Calculated properties

crystal; space group; functional; maximum directional lattice thermal conductivity at 300 K from the Boltzmann transport equation with r2SCAN [W/mK]
monoclinic Mg₃TeSe₂; Cc, monoclinic; r²SCAN; 11.23